Compound; Symmetry; Functional; Hole mass (along b) [m_e]; Hole mass (at 2° from a) [m_e]; Hole mass (at 2° from the normal to the ab plane) [m_e]
monoclinic CsBiSiO₄; P2₁/m, No. 11; DFT (r2SCAN); 2.7; 3.3; 41